DFT results

Calculations on Al0.57Si0.43O1.715 glass with r2SCAN+rVV10 (remark: a learned potential made the glass) yield a mass per unit volume of 2.70 g/cm³.